{"formula": "orthorhombic molybdenum(VI) sulfide", "sg": "Imma, orthorhombic", "xc": "PBEsol+U", "unit-cell volume (16 atoms) [Å³]": 301.9}